Calculations on Pd₂Cu₃Zn (C2/m) with r2SCAN meta-GGA yield a Pd 4d PDOS per atom integrated over occupied states of 9.5, an occupied Pd 4d band centre relative to E_F of -2.93 eV, a Cu 3d PDOS per atom integrated over occupied states of 9.8, an occupied Cu 3d band centre relative to E_F of -2.80 eV, a Zn 3d PDOS per atom integrated over occupied states of 10 and an occupied Zn 3d band centre relative to E_F of -7.35 eV.
Calculations on Ca2ZrIr4Ge3 (P-4m2) with r2SCAN meta-GGA yield a Ge 4p PDOS per atom integrated over occupied states of 3.0 and an occupied Ge 4p band centre relative to E_F of -4.04 eV.
With r2SCAN meta-GGA, we obtain for Ca3Ni6Sb4As2 (Immm) a Ni 3d PDOS per atom integrated over occupied states of 9.0, an occupied Ni 3d band centre relative to E_F of -1.97 eV, a Sb 5s PDOS per atom integrated over occupied states of 1.7, an occupied Sb 5s band centre relative to E_F of -10.23 eV, a Sb 5p PDOS per atom integrated over occupied states of 3.9 and an occupied Sb 5p band centre relative to E_F of -3.81 eV.
Calculations on PaNpO₄ (R3̄m) with r²SCAN+U yield a Pa 6d PDOS per atom integrated over occupied states of 1.5, an occupied Pa 6d band center relative to the valence band maximum of -6.07 eV, a Pa 5f PDOS per atom integrated over occupied states of 1.5, an occupied Pa 5f band center relative to the valence band maximum of -4.41 eV, a Np 6d PDOS per atom integrated over occupied states of 1.1 and an occupied Np 6d band center relative to the valence band maximum of -5.43 eV.
With r2SCAN meta-GGA, we obtain for Pb₂(C₂O₄)Cl₂ (C2/m) a Pb 6s PDOS per atom integrated over occupied states of 1.9, an occupied Pb 6s band center relative to the valence band maximum of -5.47 eV, a Pb 6p PDOS per atom integrated over occupied states of 0.9, an occupied Pb 6p band center relative to the valence band maximum of -3.03 eV, a C 2p PDOS per atom integrated over occupied states of 1.8 and an occupied C 2p band center relative to the valence band maximum of -6.56 eV.
With r²SCAN+rVV10, we obtain for Cs₃Bi₂P₃S₁₂ (P2₁/c) a Cs 5p PDOS per atom integrated over occupied states of 6.0, an occupied Cs 5p band center relative to the valence band maximum of -7.55 eV, a Bi 6s PDOS per atom integrated over occupied states of 2.0, an occupied Bi 6s band center relative to the valence band maximum of -9.88 eV, a Bi 6p PDOS per atom integrated over occupied states of 2.1 and a P 3p PDOS per atom integrated over occupied states of 2.8.
Calculations on Ba2Ag5AmS6 (C2/m) with r2SCAN meta-GGA yield an Ag 4d PDOS per atom integrated over occupied states of 9.8, an occupied Ag 4d band centre relative to E_F of -3.85 eV, a Ba 5p PDOS per atom integrated over occupied states of 6.0, an occupied Ba 5p band centre relative to E_F of -12.95 eV, an Am 6d PDOS per atom integrated over occupied states of 2.1 and an Am 5f PDOS per atom integrated over occupied states of 6.4.
Calculations on RbCuAlF₆ (Pnma) with r²SCAN+U yield a F 2p PDOS per atom integrated over occupied states of 5.7 and an occupied F 2p band center relative to the valence band maximum of -2.90 eV.